Computed values

## CoVCl6 (R3)
r2SCAN+U results
unit cell volume (hexagonal axes, 24 atoms): 580.6 Å³
volume per atom: 24.19 Å³

## SrMg2O3 (Immm)
GGA-PBEsol results
cell volume: 146.0 Å³
number of atoms in the cell: 12
volume per atom: 12.16 Å³